1. BaCuSe2O6 [C2/c]: r²SCAN total magnetic moment per atom 0.00 μ_B/atom
2. CuBa2O3 [C2/m]: r2SCAN+U total magnetic moment per atom 0.00 μ_B/atom
3. Ti4AlSe8 [F-43m]: r²SCAN total magnetic moment per atom 0.00 μ_B/atom
4. Cr2MnSe4 [P-1]: WC total magnetic moment per atom 0.00 μ_B/atom
5. CoMnGe2 [Pmn2_1]: r²SCAN total magnetic moment per atom 0.72 μ_B/atom
6. silver hexafluoroarsenate [Fm-3m]: r²SCAN total magnetic moment per atom 0.00 μ_B/atom
7. FeGaCu2O4 [P-6m2], +2.25% [1-100]/[0001] shear strain: GGA-PBEsol total magnetic moment per atom 0.12 μ_B/atom
8. rutile palladium dioxide: r²SCAN total magnetic moment per atom 0.05 μ_B/atom
9. Na2CaCuF6 [P21/c]: r2SCAN+U total magnetic moment per atom 0.10 μ_B/atom
10. Mo4CH2 [Pbam]: r²SCAN total magnetic moment per atom 0.00 μ_B/atom
11. Ba2FeWO6 [Immm]: r2SCAN+U total magnetic moment per atom 0.00 μ_B/atom
12. Ruddlesden-Popper ZrBa2O4: r²SCAN total magnetic moment per atom 0.00 μ_B/atom
13. Li2AgF6 [P42/mnm]: r²SCAN total magnetic moment per atom 0.00 μ_B/atom
14. VIn2ZnO6 [P1]: r2SCAN+U total magnetic moment per atom 0.10 μ_B/atom
15. perovskite sodium uranate(V): r2SCAN+U total magnetic moment per atom 0.00 μ_B/atom
16. GdNaSe2 [R-3m], ε_biax = -2.4% in the (0001) plane: mTASK total magnetic moment per atom 1.75 μ_B/atom
17. Pt5NiFe6 [Immm]: r²SCAN total magnetic moment per atom 1.78 μ_B/atom
18. LuSmO2I2 [P4mm]: r²SCAN (remark: 4f moments left out) total magnetic moment per atom 0.00 μ_B/atom
19. rock-salt vanadium nitride [Fm-3m]: revTPSS (remark: in its own antiferromagnetic order) total magnetic moment per atom 0.00 μ_B/atom
20. Bi2EuO4Cl [P4/mmm]: r²SCAN total magnetic moment per atom 0.00 μ_B/atom
21. AlAg2Sc6 [Immm]: r²SCAN total magnetic moment per atom 0.07 μ_B/atom
22. AlRuBiLaO6 [R3], at a pressure of 3 GPa: r²SCAN total magnetic moment per atom 0.10 μ_B/atom
23. Tc3Ca6O14 [P3]: r²SCAN total magnetic moment per atom 0.04 μ_B/atom
24. Ir3CoRe3W [P-6m2]: r²SCAN total magnetic moment per atom 0.00 μ_B/atom
25. HfMo2 [I4/mmm]: r²SCAN total magnetic moment per atom 0.00 μ_B/atom
26. PuPt2In7 [I4/mmm]: r²SCAN total magnetic moment per atom 0.00 μ_B/atom
27. CrCdKBr6 [P312]: r2SCAN+SOC total magnetic moment per atom 0.33 μ_B/atom
28. kesterite ZnAg2SiS4: r2SCAN+rVV10 total magnetic moment per atom 0.00 μ_B/atom
29. InFeGaF6 [C2], spins 90° spiral: GGA-PBEsol total magnetic moment per atom 0.00 μ_B/atom
30. η-Cu2Ti4O: r²SCAN (remark: the magnetic order is undecided) total magnetic moment per atom 0.32 μ_B/atom
31. Pt2Rh7 [C2/m]: rev-vdW-DF2 total magnetic moment per atom 0.00 μ_B/atom
32. Cd4Mg11Li2Ge2Te18 [C222]: r²SCAN total magnetic moment per atom 0.00 μ_B/atom